Calculated properties

## Ag4Ga2Al intermetallic (space group P-1)
r2SCAN results
product of resistivity and electron mean free path along the least favourable axis: 14.3 ×10⁻¹⁶ Ω m²

## VNi5Pt2 intermetallic (space group Pbam)
r2SCAN results
product of resistivity and electron mean free path along the least favourable axis: 16.5 ×10⁻¹⁶ Ω m²
spin polarisation of the current: 41 %

## FeP2O7 (space group P2_1/m)
r2SCAN+U results
product of resistivity and electron mean free path along the least favourable axis: 199 ×10⁻¹⁶ Ω m²
spin polarisation of the current: -100 %

## La2PdZn3Ga4 intermetallic (space group P-4m2)
r2SCAN results
product of resistivity and electron mean free path along the least favourable axis: 19.7 ×10⁻¹⁶ Ω m²

## CeRhGe3 (cerium rhodium germanide) (space group I4mm)
r2SCAN results
product of resistivity and electron mean free path along the least favourable axis: 30.4 ×10⁻¹⁶ Ω m²

## ScAu2Sn (space group Cmcm)
r2SCAN results
product of resistivity and electron mean free path along the least favourable axis: 32.5 ×10⁻¹⁶ Ω m²

## TiFeCo2 intermetallic (space group P4/mmm)
r2SCAN results
product of resistivity and electron mean free path along the least favourable axis: 16.5 ×10⁻¹⁶ Ω m²
spin polarisation of the current: 55 %

## LaScPt2Ga intermetallic (space group I-4m2)
r2SCAN results
product of resistivity and electron mean free path along the least favourable axis: 33.4 ×10⁻¹⁶ Ω m²

## SrIrGa4 intermetallic (space group Cmcm)
r2SCAN results
product of resistivity and electron mean free path along the least favourable axis: 25.2 ×10⁻¹⁶ Ω m²

## Ti4MnIr5 (space group P4/mmm)
r2SCAN results
product of resistivity and electron mean free path along the least favourable axis: 45.9 ×10⁻¹⁶ Ω m²
spin polarisation of the current: 8 %

## Cu2Si (copper silicide) (space group Cm)
r2SCAN results
product of resistivity and electron mean free path along the least favourable axis: 13.4 ×10⁻¹⁶ Ω m²

## NbVCo intermetallic (space group Imma)
r2SCAN results
product of resistivity and electron mean free path along the least favourable axis: 14.9 ×10⁻¹⁶ Ω m²

## Sc8CoSn2 intermetallic (space group Immm)
r2SCAN results
product of resistivity and electron mean free path along the least favourable axis: 31.0 ×10⁻¹⁶ Ω m²
spin polarisation of the current: -5 %

## CaYNiS3 (calcium yttrium nickel sulfide) (space group Cmcm)
r2SCAN results
product of resistivity and electron mean free path along the least favourable axis: 669 ×10⁻¹⁶ Ω m²
spin polarisation of the current: -100 %

## RhPd3Sn4 intermetallic (space group Pm)
r2SCAN results
product of resistivity and electron mean free path along the least favourable axis: 28.3 ×10⁻¹⁶ Ω m²

## BaAuZn intermetallic (space group P6_3/mmc)
r2SCAN results
product of resistivity and electron mean free path along the least favourable axis: 15.6 ×10⁻¹⁶ Ω m²

## Y12Ni5In intermetallic (space group Immm)
r2SCAN results
product of resistivity and electron mean free path along the least favourable axis: 37.5 ×10⁻¹⁶ Ω m²

## Ca3Pd2Zn2 intermetallic (space group Pbcm)
r2SCAN results
product of resistivity and electron mean free path along the least favourable axis: 31.6 ×10⁻¹⁶ Ω m²

## LaMg2Ag3 (space group P4/mmm)
r2SCAN results
product of resistivity and electron mean free path along the least favourable axis: 17.8 ×10⁻¹⁶ Ω m²

## V4SiC3 (space group P6_3/mmc)
r2SCAN results
product of resistivity and electron mean free path along the least favourable axis: 13.1 ×10⁻¹⁶ Ω m²

## La2TiPt4Sn3 intermetallic (space group P-4m2)
r2SCAN results
product of resistivity and electron mean free path along the least favourable axis: 151 ×10⁻¹⁶ Ω m²

## Ca3LaGa4 intermetallic (space group P4/mmm)
r2SCAN results
product of resistivity and electron mean free path along the least favourable axis: 15.0 ×10⁻¹⁶ Ω m²

## LaYAu intermetallic (space group Amm2)
r2SCAN results
product of resistivity and electron mean free path along the least favourable axis: 25.1 ×10⁻¹⁶ Ω m²

## Hf2CoSb (space group P21/m)
r2SCAN results
product of resistivity and electron mean free path along the least favourable axis: 34.4 ×10⁻¹⁶ Ω m²

## SrPtAuAl2 intermetallic (space group P4/nmm)
r2SCAN results
product of resistivity and electron mean free path along the least favourable axis: 27.4 ×10⁻¹⁶ Ω m²

## Sr3GaSn2 intermetallic (space group Pnma)
r2SCAN results
product of resistivity and electron mean free path along the least favourable axis: 195 ×10⁻¹⁶ Ω m²

## Na2AgSnCl6 (sodium silver tin chloride) (space group R3)
r2SCAN+rVV10 results
product of resistivity and electron mean free path along the least favourable axis: 69.7 ×10⁻¹⁶ Ω m²

## Cu3Ag intermetallic (space group P4/nmm)
r2SCAN results
product of resistivity and electron mean free path along the least favourable axis: 8.60 ×10⁻¹⁶ Ω m²

## La2YFeBi (space group P4/mmm)
r2SCAN+rVV10 results
product of resistivity and electron mean free path along the least favourable axis: 18.6 ×10⁻¹⁶ Ω m²

## Ti3NiPd3As4 (titanium nickel palladium arsenide) (space group Pm)
r2SCAN results
product of resistivity and electron mean free path along the least favourable axis: 190 ×10⁻¹⁶ Ω m²

## CaLa5N6 (calcium lanthanum nitride) (space group C2/m)
r2SCAN results
product of resistivity and electron mean free path along the least favourable axis: 626 ×10⁻¹⁶ Ω m²

## Y3Pt2 (space group P4/mbm)
r2SCAN results
product of resistivity and electron mean free path along the least favourable axis: 42.8 ×10⁻¹⁶ Ω m²